Computed values

Compound	Space group	Theory	Result	experiment
Al2RhLi	Fm-3m	r²SCAN	G 65.7 GPa; Young's modulus E 169 GPa; Poisson's ratio (μ) 0.28; calculated density 5.05 g/cm3; K 130 GPa; universal anisotropic index 2.0	-
Co3Cu3Te2O12	I2_13	r2SCAN+U	G 59 GPa; Young's modulus E 158 GPa	-
NpBr3	Cmcm	r2SCAN+rVV10	G 15.3 GPa; Young's modulus E 38.5 GPa; Poisson's ratio (μ) 0.25; calculated density 6.64 g/cm3; K 22.0 GPa; universal anisotropic index 1.7	density 6.62 g/cm³ (β, PuBr3 type)
Li2MgMn3O8	P4332	r2SCAN+U	G 78.5 GPa; Young's modulus E 197 GPa; Poisson's ratio (μ) 0.25; calculated density 4.02 g/cm3; K 132 GPa; universal anisotropic index 0.31	-
Zr3Ni3N	Fd-3m	r²SCAN	G 96 GPa; Young's modulus E 246 GPa	-
GaAuAg2Y4	R-3m	r²SCAN	G 30.1 GPa; Young's modulus E 80.1 GPa; Poisson's ratio (μ) 0.33; calculated density 7.44 g/cm3; K 77.8 GPa; universal anisotropic index 0.43	-
MgY3C	Pm-3m	r²SCAN	G 51 GPa; Young's modulus E 122 GPa	-
ZnPd4Fe	P4/mmm	r²SCAN	G 52.6 GPa; Young's modulus E 143 GPa; Poisson's ratio (μ) 0.36; calculated density 10.6 g/cm3; K 170 GPa; universal anisotropic index 1.9	-
PdMnTe2	R3m	r2SCAN+rVV10	G 13.0 GPa; Young's modulus E 34.5 GPa; Poisson's ratio (μ) 0.33; calculated density 6.75 g/cm3; K 33.1 GPa; universal anisotropic index 0.53	-
SnPd	P6_3/mmc	r²SCAN	G 30 GPa; Young's modulus E 84 GPa	-
CuH10C10P2O2I	C2	r2SCAN+rVV10	G 4.6 GPa; Young's modulus E 12.3 GPa; Poisson's ratio (μ) 0.33; calculated density 2.19 g/cm3; K 11.5 GPa; universal anisotropic index 1.8	-
Pr4K5Si4O16F	I-4	r²SCAN	G 44.8 GPa; Young's modulus E 117 GPa; Poisson's ratio (μ) 0.30; calculated density 4.48 g/cm3; K 97.9 GPa; universal anisotropic index 0.30	-